K2C2O4·H2O [C2/c]
functional: r2SCAN meta-GGA
number of electrons in occupied 3p states per K atom: 6.0
occupied K 3p band centre relative to the VBM: -11.50 eV
number of electrons in occupied 1s states per H atom: 0.4
occupied H 1s band centre relative to the VBM: -7.09 eV
number of electrons in occupied 2p states per C atom: 1.9
occupied C 2p band centre relative to the VBM: -6.12 eV

MgRuRhSi [F-43m]
functional: r2SCAN meta-GGA
number of electrons in occupied 4d states per Ru atom: 7.8
mean energy of the filled ruthenium 4d states measured from the Fermi level: -2.14 eV
number of electrons in occupied 4d states per Rh atom: 8.6
mean energy of the filled rhodium 4d states measured from the Fermi level: -2.78 eV
number of electrons in occupied 3p states per Si atom: 2.9
mean energy of the filled silicon 3p states measured from the Fermi level: -4.31 eV

IrCuAu [P4/nmm]
functional: r2SCAN meta-GGA
number of electrons in occupied 5d states per Ir atom: 7.9
mean energy of the filled iridium 5d states measured from the Fermi level: -3.69 eV
number of electrons in occupied 3d states per Cu atom: 9.7
mean energy of the filled copper 3d states measured from the Fermi level: -2.64 eV
number of electrons in occupied 5d states per Au atom: 9.8
mean energy of the filled gold 5d states measured from the Fermi level: -4.56 eV

BaIrZnIn2 [P4/mmm]
functional: r2SCAN meta-GGA
number of electrons in occupied 5s states per In atom: 1.4
mean energy of the filled indium 5s states measured from the Fermi level: -5.84 eV
number of electrons in occupied 5p states per In atom: 2.4
mean energy of the filled indium 5p states measured from the Fermi level: -2.73 eV

Nb6MoRu3 [P2_1/m]
functional: r2SCAN meta-GGA
number of electrons in occupied 4d states per Nb atom: 4.1
mean energy of the filled niobium 4d states measured from the Fermi level: -2.68 eV
number of electrons in occupied 4d states per Mo atom: 5.3
mean energy of the filled molybdenum 4d states measured from the Fermi level: -2.39 eV
number of electrons in occupied 4d states per Ru atom: 7.2
mean energy of the filled ruthenium 4d states measured from the Fermi level: -3.17 eV

Ti2Nb4Zn3C3 [C2/c]
functional: r2SCAN meta-GGA
number of electrons in occupied 2p states per C atom: 3.2
mean energy of the filled carbon 2p states measured from the Fermi level: -4.15 eV

ordered Mg0.5Zn1.5Ni [P6/mmm]
functional: r2SCAN meta-GGA
number of electrons in occupied 3d states per Ni atom: 9.1
mean energy of the filled nickel 3d states measured from the Fermi level: -1.84 eV
number of electrons in occupied 3d states per Zn atom: 10
mean energy of the filled zinc 3d states measured from the Fermi level: -7.52 eV

CsCrSnS4 [Pm]
functional: r2SCAN+rVV10
number of electrons in occupied 5p states per Sn atom: 2.0
number of electrons in occupied 3p states per S atom: 4.7
occupied S 3p band centre relative to the VBM: -2.10 eV

ZnIn8Bi2 [Immm]
functional: r2SCAN meta-GGA
number of electrons in occupied 3d states per Zn atom: 10
mean energy of the filled zinc 3d states measured from the Fermi level: -7.53 eV
number of electrons in occupied 5s states per In atom: 1.3
mean energy of the filled indium 5s states measured from the Fermi level: -4.77 eV
number of electrons in occupied 5p states per In atom: 1.8
mean energy of the filled indium 5p states measured from the Fermi level: -3.44 eV

Ag2CuF4 [Cmmm]
functional: r2SCAN+U
number of electrons in occupied 4d states per Ag atom: 9.9
occupied Ag 4d band centre relative to the VBM: -1.84 eV
number of electrons in occupied 3d states per Cu atom: 9.1
occupied Cu 3d band centre relative to the VBM: -5.25 eV
number of electrons in occupied 2p states per F atom: 5.7
occupied F 2p band centre relative to the VBM: -4.71 eV

In5Bi6 [Immm]
functional: r2SCAN+rVV10
number of electrons in occupied 5s states per In atom: 1.4
mean energy of the filled indium 5s states measured from the Fermi level: -4.67 eV
number of electrons in occupied 5p states per In atom: 1.7
number of electrons in occupied 6s states per Bi atom: 1.8
mean energy of the filled bismuth 6s states measured from the Fermi level: -10.73 eV
number of electrons in occupied 6p states per Bi atom: 3.0

TlGeAsO6 [P312]
functional: r2SCAN meta-GGA
number of electrons in occupied 6s states per Tl atom: 0.8
occupied Tl 6s band centre relative to the VBM: -5.30 eV
number of electrons in occupied 6p states per Tl atom: 0.7
occupied Tl 6p band centre relative to the VBM: -3.28 eV
number of electrons in occupied 4s states per Ge atom: 0.6
occupied Ge 4s band centre relative to the VBM: -7.33 eV